With r2SCAN+rVV10, we obtain for (HCl)₂(SeCl₄) (C2/c) a closest H–Cl contact distance of 1.30 Å and a closest Se–Cl contact distance of 2.19 Å.
Calculations on SrSn₃S₄ (Pm) with r2SCAN+rVV10 yield a zz component of the Sr electric-field-gradient tensor in its principal axis system of 2.41 ×10²¹ V/m², an EFG asymmetry parameter η at the Sr site of 0.13, an abs(C_Q) for Sr of 17.8 MHz and a max. NQR freq. (Sr) of 2.96 MHz.
With PET-OMat-S (machine-learned potential), we obtain for TaVGe (Imma) a volume per atom of 15.3 Å3/atom.
Calculations on LaMgGeSi (I4₁/amd) with r²SCAN yield an a* − b* of 0.7.
Calculations on the (001) surface of AgBi3O2(PO4)2 (P1) (ending in O over BiO, from the bulk band edges) with r²SCAN yield a surface ionization potential of 6.25 eV.
Calculations on Ba₈PdPt₃ (R-3m) with r2SCAN+rVV10 yield an unscreened free-carrier plasma energy ħω_p of 2.51 eV, a localized surface plasmon resonance quality factor −ε_1/ε_2 at 633 nm of 0.11, a solar absorptance of an opaque sample of 55 %, a light transmittance τ_v of a 10 nm layer of 50 % and a width of the hyperbolic frequency range of 0.00 eV.
With DFT-LDA, we obtain for Ba₂ZnCd (Imm2) (remark: doubtful: it relaxed to a cell whose proportions differ from the given one's by over 8%) a computed VBM–CBM gap of 0.00 eV.
Calculations on YNi₄Ga (P-6m2) with r²SCAN yield a plasma energy of 3.40 eV, an RMS Fermi velocity of 3.12 ×10⁵ m/s, a resistivity–mean free path product (ρλ) of 14.4 ×10⁻¹⁶ Ω m², a ħω_p,min of 2.67 eV, a maximum plasma energy ħω_p of 4.52 eV and a ρ × λ (best axis) of 8.54 ×10⁻¹⁶ Ω m².